vanadium selenide (VSe) in P63/mmc, +1.2% biaxial strain in the (10-10) plane
functional: v2-sregTM
remark: not the ground state
magnetic moment: 1.45 μB/atom

KNaBaSrIr6Ge6 in P4mm
functional: DFT-r2SCAN
magnetic moment: 0.00 μB/atom

potassium dysprosium scandium oxide (K3DySc2O6) in I-42d
functional: DFT-HSE06
remark: 4f moments left out
magnetic moment: 0.00 μB/atom

cerium gadolinium nitride (CeGd3N4) in P2/c
functional: DFT-r2SCAN
magnetic moment: 0.00 μB/atom

Mn13PbS13Se in P1
functional: DFT-HSE06
magnetic moment: 0.00 μB/atom

TiNbS4 in P-3m1
functional: r2SCAN+rVV10
magnetic moment: 0.00 μB/atom

RaSe3Si in Pnma
functional: DFT-r2SCAN
magnetic moment: 0.00 μB/atom

Heusler AlCo2Ti in Fm-3m, +3% uniaxial strain along [001]
functional: DFT-PBEsol
magnetic moment: 0.21 μB/atom
lab value: unstrained AlCo2Ti (L2_1, Fm-3m): saturation moment per atom 0.177 μB

intermetallic Sc5Ag in P4/mmm
functional: DFT-r2SCAN
magnetic moment: 0.19 μB/atom

indium manganese zinc fluoride (In2MnZnF6) in Fm-3m, -2% biaxial strain in the (110) plane
functional: r2SCAN+rVV10
magnetic moment: 0.50 μB/atom

Ca2LaSi4 in Immm
functional: DFT-r2SCAN
magnetic moment: 0.00 μB/atom

lithium yttrium protactinium sulfide (Li2Y2PaS6) in C2/m
functional: DFT-r2SCAN
magnetic moment: 0.09 μB/atom

RuPt8 in I4/mmm
functional: DFT-r2SCAN
magnetic moment: 0.62 μB/atom

Ho4NiGa12 in Im-3m
functional: DFT-r2SCAN
remark: 4f moments left out
magnetic moment: 0.00 μB/atom

intermetallic Zr6CuZn in Pm-3
functional: DFT-r2SCAN
magnetic moment: 0.08 μB/atom

chromium tantalum niobium germanide (CrTa4NbGe6) in P2/m
functional: DFT (LDA)
magnetic moment: 0.23 μB/atom